First-principles data

CrB-type PrNi by r²SCAN, quasi-harmonic to first order, at constant pressure, with the electrons' part, if any -> r2SCAN-calculated heat capacity Cp at 300 K 50.8 J/(mol K)
InNbO₄ (P2/c) by r²SCAN, quasi-harmonic to first order, at constant pressure, with the electrons' part, if any -> r2SCAN-calculated heat capacity Cp at 300 K 114.6 J/(mol K)
La₃V₂N₆ (I4/mmm) by r²SCAN, quasi-harmonic to first order, at constant pressure, with the electrons' part, if any -> r2SCAN-calculated heat capacity Cp at 300 K 224 J/(mol K)
Ca2MgTeO6 (P21/c) by r²SCAN, quasi-harmonic to first order, at constant pressure, with the electrons' part, if any -> r2SCAN-calculated heat capacity Cp at 300 K 193 J/(mol K)
MnNi₄Al₃ (R3̄m) by r²SCAN, quasi-harmonic to first order, at constant pressure, with the electrons' part, if any -> r2SCAN-calculated heat capacity Cp at 300 K 185.6 J/(mol K)
CdAl₂S₄ (Pc) by r²SCAN, quasi-harmonic to first order, at constant pressure, with the electrons' part, if any -> r2SCAN-calculated heat capacity Cp at 300 K 151.2 J/(mol K)
CrB-type YGe by r²SCAN, quasi-harmonic to first order, at constant pressure, with the electrons' part, if any -> r2SCAN-calculated heat capacity Cp at 300 K 49.2 J/(mol K)
CaTaN₂ (R3̄m) by r²SCAN, quasi-harmonic to first order, at constant pressure, with the electrons' part, if any -> r2SCAN-calculated heat capacity Cp at 300 K 81.6 J/(mol K)